Computed values

compound, space group, method, result
Hf1 O4 V1, Pc, MACE-MPA-0 (machine-learned potential), unit cell volume (Z = 2) 131.9 Å³
Hg1 Na4 O3, C2/c, hybrid DFT (HSE06), unit cell volume (32 atoms) 514.6 Å³